r2SCAN+rVV10 predicts that RbVOBr4 (No. 5) has a cell volume (Z = 2) of 384.9 Å³.

r²SCAN gives Ti6Co2Ir (No. 71) a cell volume of 543.2 Å³ and a number of formula units Z of 4.

HSE predicts that WFePt6 (No. 123) has a cell volume of 119.4 Å³, a number of formula units Z of 1 and a volume per atom of 14.93 Å³.

SevenNet-l3i5 (machine-learned potential) predicts that VTaNbN3 (No. 156) has a cell volume of 61.55 Å³, a number of formula units Z of 1 and a volume per atom of 10.26 Å³.

SevenNet-0+D3(BJ) (machine-learned potential) predicts that ordered Ta0.5Nb0.5AsO5 (No. 26) has a cell volume of 453.1 Å³ and a number of atoms in the cell of 28.

WC predicts that Pd5NiGe3 (Amm2) has a cell volume of 260.1 Å³ and a number of formula units Z of 2.

GGA-PBEsol predicts that Bi3SbNb4O16 (No. 1) (remark: doubtful: the cell isn't fully relaxed) has a cell volume (Z = 1) of 323.9 Å³ and a volume per atom of 13.49 Å³.

r2SCAN+D4 predicts that CH3PCl3 (Cm) has a cell volume (32 atoms) of 672.6 Å³.

r²SCAN gives Sc4NbP5 (No. 71) a cell volume of 362.1 Å³, a number of formula units Z of 2 and a volume per atom of 18.10 Å³.

r²SCAN predicts that TaTe4 (P4/mcc) has a cell volume of 303.0 Å³, a number of formula units Z of 2 and a volume per atom of 30.30 Å³.

PET-OMAD-S (machine-learned potential) gives CdZnSSe (No. 156) a cell volume of 93.86 Å³ and a number of formula units Z of 1.

GGA-PBE gives Na2HgSI (No. 123) a cell volume of 156.8 Å³, a number of atoms in the cell of 5 and a volume per atom of 31.36 Å³.

LDA predicts that Cs4AsI (R-3m) has a cell volume (hexagonal axes) of 942.9 Å³ and a number of atoms in the cell of 18.

r2SCAN+D3(BJ) predicts that 1T-VTe2 (P-3m1) has a cell volume of 76.81 Å³ and a number of formula units Z of 1.

r2SCAN+U predicts that BeNiMnO4 (No. 91) has a cell volume of 243.9 Å³ and a number of atoms in the cell of 28.

GGA-PBEsol gives CrPt2Al4 (R-3m) a cell volume (hexagonal axes) of 317.3 Å³, a number of atoms in the cell of 21 and a volume per atom of 15.11 Å³.

HSE gives MnFe2Al3 (No. 65) a cell volume (12 atoms) of 167.0 Å³ and a volume per atom of 13.91 Å³.

GGA-PBE predicts that Pb2CGe (P-4m2) has a cell volume of 103.3 Å³ and a number of formula units Z of 1.

r²SCAN gives Zr2Pd2Al (No. 127) a cell volume (10 atoms) of 185.5 Å³.

r2SCAN+rVV10 predicts that FeGa (No. 221) has a cell volume of 25.09 Å³ and a number of atoms in the cell of 2.

r2SCANh gives Mg2TaN3 (No. 70) a cell volume (96 atoms) of 991.7 Å³ and a volume per atom of 10.33 Å³.

r²SCAN gives Hf8Mo4CN3 (No. 164) a cell volume of 249.2 Å³ and a number of atoms in the cell of 16.

GGA-PBE predicts that LuScTa2O8 (No. 5) has a cell volume of 281.5 Å³ and a number of atoms in the cell of 24.

PET-OMat-S (machine-learned potential) gives SnS2 (tin(IV) sulfide) (No. 136) a cell volume (Z = 2) of 146.2 Å³.